Computed values

MnPt₃ (space group No. 139) by r²SCAN → largest atomic moment 4.02 μB, magnetisation 0.00 T, size of the spin polarisation at Fermi level 0.00 %, lead of parallel spins over the best other order -90 meV per magnetic atom; vs measured: MnPt3 (Cu3Au (L1_2) type, Pm-3m): saturation magnetisation = 0.804 T (80 K); MnPt3 (Cu3Au type, Pm-3m): ordered moment = 3.64 μB (for Mn)
MgZrRh (space group No. 129) by r²SCAN → electrons outside the atoms per formula unit 0.04
cuprite (Cu₂O), complex formed by Na on the Cu site and the H interstitial by HSE → binding energy (positive if they attract) (Na_Cu(0) + H_i(+1) → Na_Cu–H_i(+1)) 0.48 eV, binding energy (positive if they attract) (Na_Cu(0) + H_i(0) → Na_Cu–H_i(0)) 0.15 eV
KTaO3 (space group Pm-3m), +1.5% biaxial strain in the (110) plane, other dimensions held by r²SCAN → mean distance to the nearest neighbour 2.179 Å, shortest distance from Ta to its first shell of neighbours 2.013 Å, longest distance from Ta to its first shell of neighbours 2.028 Å